{"compound": "(10-10)-oriented Al4 C1 O3 Ti8 surface", "space_group": "P-3m1", "system": "2 Al (out of Ti4Al2) termination above 4 Ti (out of Ti4Al2) and CO3", "method": "DFT-r2SCAN", "surface energy σ [J/m2]": 1.7}